Computed values

1. LaCa4Sr2 (11-20) surface (P3m1), film thickness 9.7 Å: DFT (r2SCAN) E_vac − EF 2.70 eV
2. In2Mg5Ca (Immm): DFT (r2SCAN) real relative permittivity (n² − k²) at 633 nm -17, imaginary dielectric function ε2(633 nm) 32
3. TaNbV3 (Cm), at 9 GPa: DFT (r2SCAN) softest optical mode frequency at q = 0 (negative if unstable) 136.9 1/cm
4. Hf2ZrGeO8 (I-42m): DFT (r2SCAN) root-mean-square displacement of hafnium along the c axis at 298 K 0.069 Å, rms vibrational amplitude of hafnium in a direction perpendicular to c at 298 K 0.066 Å, root-mean-square displacement of zirconium along the c axis at 298 K 0.057 Å, rms vibrational amplitude of zirconium in a direction perpendicular to c at 298 K 0.066 Å, root-mean-square displacement of germanium along the c axis at 298 K 0.063 Å, rms vibrational amplitude of germanium in a direction perpendicular to c at 298 K 0.063 Å
5. monoclinic MnLi2O3: r²SCAN+U shifted to the HSE06 gap threshold energy for direct absorption of 1 per micrometer 4.23 eV, theoretical onset energy in excess of the band gap Eg 0.03 eV, threshold energy for direct absorption of 10 per micrometer 4.26 eV, direct absorption coefficient at 589 nm 0.00 per μm, ideal PCE at 0.5 μm absorber thickness (direct transitions only) 0.0 %
6. NbTaSr2F14 (Pm), ε_biax = +1.5% in the (001) plane: hybrid DFT (HSE06) theoretical lowest direct band-gap energy E_dir 6.988 eV
7. sodium gallate (NaGaO2) (Pna2_1), O_i: r²SCAN with HSE06 band edges ZPL for capture of a valence-band hole (initial charge state -1) 3.32 eV, Franck-Condon shift dFC for capture of a hole by a center of charge -1 2.61 eV
8. Cu4Ba3As4 (C2/m): DFT (r2SCAN) (remark: metallic, and in good metals electrons carry most of the heat) Pugh's ductility index (B/G) 1.33, longitudinal wave velocity 3.79 km/s, transverse speed of sound 2.32 km/s, vm 2.56 km/s, Debye temperature 265 K, minimum lattice thermal conductivity 0.57 W m-1 K-1
9. CrScKCl6 (C2/c): r²SCAN+U+rVV10 shifted to the HSE06 gap threshold energy for direct absorption of 1 per micrometer 3.27 eV, theoretical onset energy in excess of the band gap Eg 0.05 eV, threshold energy for direct absorption of 10 per micrometer 6.23 eV, direct absorption coefficient at 589 nm 0.00 per μm, ideal PCE at 0.5 μm absorber thickness (direct transitions only) 0.7 %
10. Ca3PClI2 (P4/mmm): PBEsol+D3(BJ) mh* (harmonic average over directions) 0.287 m_e, G_VRH 25.32 GPa, polycrystalline Young's modulus (Hill) 62.86 GPa, second-order elastic constant C11 104.4 GPa, second-order elastic constant C12 14.06 GPa, second-order elastic constant C13 7.75 GPa
11. KAgPu2S4 (Cmcm): DFT (r2SCAN) net magnetization 0.00 μB per atom
12. a-Sn0.45Si0.29Ga0.26O1.87: r²SCAN+rVV10 (remark: a learned potential made the glass) density 4.83 g/cc
13. Zn2CuSrF8 (Cmmm): DFT (r2SCAN) energy above the hull (EAH) 93 meV per atom, cohesive energy 4.04 eV atom⁻¹, density 4.50 g/cc
14. beta-lead(II) phosphate: r²SCAN+rVV10 Pugh's ductility index (B/G) 5.57, longitudinal wave velocity 3.64 km/s, transverse speed of sound 1.39 km/s, vm 1.57 km/s, Debye temperature 197 K, minimum lattice thermal conductivity 0.63 W m-1 K-1
15. In0.367Al0.633N (P6_3mc), randomly substituted solid solution: DFT (r2SCAN) formation energy from the elements -1.00 eV atom⁻¹
16. MoZrS2Te2 (Cm), Ta_Zr, dopant: Ta, 16.7%: rev-vdW-DF2 near-Fermi-level density of states (DOS, window half-width ≈ 0.4 eV) 0.631 states/eV per atom
17. ZnPdIrCa2 (Imm2): DFT (r2SCAN) resistivity ρa at room temperature 12 uOhm cm, 300 K resistivity in the b direction 19 uOhm cm, electrical resistivity along the c axis at room temperature 12 uOhm cm
18. Nb15IrN16 (Cm), NM calculation: DFT (r2SCAN) density 8.76 g/cc, cohesive energy 6.77 eV atom⁻¹, electronic density of states at the Fermi level N(EF) 0.159 per eV per atom
19. CuYTe2 (P3m1), I_Te, Wyckoff position 1b at (1/3, 2/3, 0.75): hybrid DFT (HSE06) transition level ε(+/0) measured from the VBM 1.10 eV, transition level ε(+/0) measured down from the CBM 0.03 eV
20. YSc2N3 (P-3m1): DFT (r2SCAN) shear modulus 147 GPa, elastic modulus (E) 353 GPa, Poisson's ratio (μ) 0.20, density 4.91 g/cc, bulk modulus −V(∂P/∂V) 195 GPa, universal anisotropy 0.03
21. Mn5Pd4 (Immm): DFT (r2SCAN) (remark: not the ground state; doubtful: it relaxed to a cell whose proportions differ from the given one's by over 8%) atomic volume 15.2 Å³/atom
22. CuNi6Pt (P4/mmm): DFT (r2SCAN) net magnetization 0.59 μB per atom
23. Ga2TeSe4 (I4/m), -1% uniaxial deformation along [001]: hybrid DFT (HSE06) theoretical electronic band gap 2.28 eV
24. LuSr2SbO6 (R-3): DFT (r2SCAN) electron effective mass 0.41 m_e
25. InZr3N (Cmcm): DFT (r2SCAN) ħω_p (intraband, unscreened) 3.56 eV, unscreened plasma energy (minimum over polarisation directions) 2.06 eV, energy of the lowest plasmon mode 15.13 eV, absorptance averaged over the solar spectrum in the opaque limit 48 %, light transmittance τv of a 10 nm layer 26 %, hyperbolic window width 0.00 eV
26. Hf4C2AsTe (P-6m2), Zr substituting for Hf (site 1 of 2), 1 in 16: DFT-LDA (remark: doubtful: it includes the strain energy of another functional's geometry) substitutional energy -0.13 eV
27. RhNbTa6 (Amm2): DFT (r2SCAN) worst-axis ρ0λ 8.22 ×10⁻¹⁶ Ω m²
28. W9VNbTa (Imm2): SOGGA11 theoretical electronic band gap 0.00 eV
29. Cr2Ni6Ru (C2/m): DFT (r2SCAN) partial DOS of Cr 3d states at EF per eV and Cr atom 0.80, partial DOS of Ni 3d states at EF per eV and Ni atom 1.08, partial DOS of Ru 4d states at EF per eV and Ru atom 0.78
30. 3R-silver indium oxide, +1.2% shear deformation between [11-20] and [0001]: BLYP+D3 (remark: doubtful) mh* (harmonic average over directions) 1.238 m_e
31. amorphous In34Sn29Zn29Zr8 oxide: r²SCAN+rVV10 (remark: a learned potential made the glass) density 6.492 g/cc, elastic modulus (E) 115.696 GPa, avg. CN of cations 5.490, mean bond length ⟨d⟩ 2.100 Å, E_form -1.895 eV atom⁻¹
32. Be2RaAsP (Cmcm): hybrid DFT (HSE06) As–neighbour distance averaged over the 4 closest atoms 2.352 Å